Calculated properties

PET-OMAD-S (machine-learned potential) run on Cs2TcBr4I2 [I4/mmm, no. 139] finished: volume of the unit cell (Z = 2) = 609.1 Å³
r2SCAN run on Nb2Ag [Fmmm, no. 69] finished: volume of the unit cell (Z = 4) = 211.6 Å³
r2SCAN run on SrPbGe2O6 [Fm-3m, no. 225] finished: volume of the unit cell (Z = 4) = 448.7 Å³
LDA run on Ti3NiSi4 [Pm, no. 6] finished: volume of the unit cell (Z = 1) = 108.0 Å³